formula, space group, system, functional, remark, result
Li2CaTiO4, I-42m, -, r2SCAN, -, electron polaron level below the CBM 2.12 eV; electron self-trapping energy 0.96 eV; electron self-trapping energy at a metal or metalloid site 0.96 eV
AgMg2WO6, P21/c, -, r2SCAN, -, W-site V_zz 22.7 ×10²¹ V/m²; W quadrupolar asymmetry parameter η_Q 0.54
Sm2PrCs3Se6, "C2/m, monoclinic", -, r2SCAN+rVV10, -, hole eff. mass (b direction) 0.59 m₀; m_h* (∥ a) 0.59 m₀; out-of-plane hole effective mass (⊥ ab) 3.6 m₀
amorphous Si0.68P0.2K0.12O1.92, -, -, r2SCAN with HSE06's shift, a learned potential made the glass, theoretical Tauc gap 7.288 eV; refractive index n at λ = 633 nm 1.478
B2CS, "I-42d, tetragonal", -, PBEsol on HSE06 bands + SOC, -, isotropic average of the electron mobility at T = 300 K 547.1 cm²/(V s); electron mobility perpendicular to the c axis at 300 K 791.3 cm²/(V s); μ_e along c at 300 K 58.57 cm²/(V s); orientation-averaged mobility of holes at 300 K 928.1 cm²/(V s); basal-plane hole mobility at 300 K 850.9 cm²/(V s); hole mobility along the c axis at 300 K 1082 cm²/(V s)
Au2CaSiTe4, "I222, orthorhombic", -, r2SCAN+rVV10, -, in-plane m_e* 0.37 m₀; electron DOS mass m_de 0.37 m₀; CB effective density of states at 300 K 5.6e+18 cm^-3; gap to the next-higher conduction band 1.30 eV; valence-band hole effective mass 0.66 m₀; hole effective mass parallel to the layers 0.79 m₀
LaZnFeTiO6, Pc, -, r2SCAN+U, -, valence-band separation E_v1 − E_v2 within the VBM spin channel 0.22 eV
C7H16ClNO4, "P21, monoclinic", -, r2SCAN+rVV10, -, valence-band separation E_v1 − E_v2 0.00 eV
Magnéli phase W10O29, -, -, PBE0, -, magnetic moment 0.00 μB/atom
chalcopyrite copper aluminium diselenide, -, -, r2SCAN, -, ΔH_f -0.75 eV/atom
KH3Se2O8, "P21/c, monoclinic", "Sr incorporated on the K sublattice (Sr_K), in equilibrium with the phases into which the crystal would decompose", r2SCAN with HSE06 band edges, further charges may be stable, formation energy (E_F = E_g/2) 0.94 eV
perovskite lanthanum tungsten nitride, -, negative charge carriers (e⁻), r2SCAN + SOC, "The undoped crystal's own electrons and holes change the coefficient by 10 μV/K or more up to 10¹⁸ per cm³ at 900 K, and the second set's often at heavier doping and lower temperature too. Those values hang on the gap, and on giving electrons and holes the same relaxation time. r2SCAN usually makes a gap too narrow. HSE06 gives these bands a gap of 1.91 eV", maximum S²σ/τ at 300 K 20 ×10¹⁰ W/(m K² s); maximum S²σ/τ at 600 K 49 ×10¹⁰ W/(m K² s); maximum S²σ/τ at 900 K 72 ×10¹⁰ W/(m K² s)
YRbSiO4, "P21/m, monoclinic", -, r2SCAN + SOC, -, r2SCAN E_g w/ SOC 5.32 eV
CaYB2S6, R-3, -, WC, doubtful: it includes the strain energy of another functional's geometry, ΔH_f -1.03 eV/atom
SnCoMgO4, "Imma, orthorhombic", at 300 K, r2SCAN+U, -, median mean free path of heat-carrying phonons 160 nm; median heat-carrier speed 3.7 km s⁻¹; median relaxation time of heat-carrying phonons 43 ps
ScIn(AsO4)2, I-4m2, -, r2SCAN, signs depend on the cell's orientation, r51^ion -1.51 pm/V; r13^ion -0.34 pm/V